Simulation summary

- CaRuO3 (space group Pnma): r²SCAN maximum on-site magnetic moment 1.13 Bohr magnetons, magnetization 0.41 T, absolute spin polarisation at the Fermi level 100 %, magnetic energy difference ΔE = E_other − EFM (lowest-energy other order) 35 meV per magnetic atom
- Nb1 S3 V1 (space group P-3): r²SCAN+rVV10 maximum on-site magnetic moment 1.77 Bohr magnetons, magnetization 0.00 T, absolute spin polarisation at the Fermi level 0.00 %, magnetic energy difference ΔE = E_other − EFM (lowest-energy other order) -50 meV per magnetic atom